DFT results

Crystal & Symmetry & Theory & Result \\
\hline
LaY2Pd2AgIn3 & Amm2 & r²SCAN & occupation n_4d per Pd atom 9.3; mean energy of the filled palladium 4d states measured from the Fermi level -3.25 eV; occupation n_4d per Ag atom 9.7; mean energy of the filled silver 4d states measured from the Fermi level -5.48 eV; occupation n_5s per In atom 1.2; mean energy of the filled indium 5s states measured from the Fermi level -5.68 eV \\
C$_{22}$H$_{18}$N$_{4}$O$_{2}$S$_{2}$ & P$\bar{1}$, no. 2 & r2SCAN+rVV10 & occupation n_2p per N atom 3.6; centroid of the occupied N 2p PDOS (E$_{VBM}$ = 0) -6.41 eV; occupation n_3p per S atom 4.4; centroid of the occupied S 3p PDOS (E$_{VBM}$ = 0) -1.38 eV \\
Mg3NiRh2Sn3 & P-62m & r²SCAN & occupation n_3d per Ni atom 9.0; mean energy of the filled nickel 3d states measured from the Fermi level -2.06 eV; occupation n_4d per Rh atom 8.7; mean energy of the filled rhodium 4d states measured from the Fermi level -2.20 eV; occupation n_5s per Sn atom 1.6; mean energy of the filled tin 5s states measured from the Fermi level -7.72 eV \\
Ga$_{2}$IrEu & Cmcm, no. 63 & r²SCAN & occupation n_5d per Eu atom 1.7; mean energy of the filled europium 5d states measured from the Fermi level -3.12 eV; occupation n_4f per Eu atom 6.8; mean energy of the filled europium 4f states measured from the Fermi level -0.37 eV; occupation n_5d per Ir atom 8.1; mean energy of the filled iridium 5d states measured from the Fermi level -2.71 eV \\
U$_{2}$PaNa$_{3}$S$_{6}$ & C2/m, no. 12 & r²SCAN & occupation n_3p per S atom 4.6; mean energy of the filled sulfur 3p states measured from the Fermi level -4.22 eV \\
PbLiRb$_{2}$F$_{6}$ & R$\bar{3}$m, no. 166 & r²SCAN & occupation n_4p per Rb atom 6.0; centroid of the occupied Rb 4p PDOS (E$_{VBM}$ = 0) -8.99 eV; occupation n_6s per Pb atom 1.3; centroid of the occupied Pb 6s PDOS (E$_{VBM}$ = 0) -5.64 eV; occupation n_6p per Pb atom 0.7; centroid of the occupied Pb 6p PDOS (E$_{VBM}$ = 0) -4.19 eV \\
AlSrSi & I4$_{1}$md, no. 109 & r²SCAN & occupation n_3p per Al atom 2.4; mean energy of the filled aluminum 3p states measured from the Fermi level -2.82 eV; occupation n_3p per Si atom 3.5; mean energy of the filled silicon 3p states measured from the Fermi level -2.50 eV \\
Zr₂PuNa₂Se₆ & #12 & r2SCAN+rVV10 & occupation n_6d per Pu atom 2.1; occupation n_5f per Pu atom 5.4; mean energy of the filled plutonium 5f states measured from the Fermi level -0.93 eV; occupation n_4d per Zr atom 2.7; occupation n_4p per Se atom 4.7; mean energy of the filled selenium 4p states measured from the Fermi level -3.60 eV \\